First-principles data

compound  symmetry  theory  remark  magnetic moment [μB/atom]
Ir₃Ca₅O₁₂  P-62m  r²SCAN  the magnetic order is undecided  0.1